DFT results

Compound	Symmetry	Method	Unit cell volume (Z = 2) [Å³]
BaGaAlS$_{4}$	#125	PET-OMAD-S+D3(BJ) (machine-learned potential)	333.6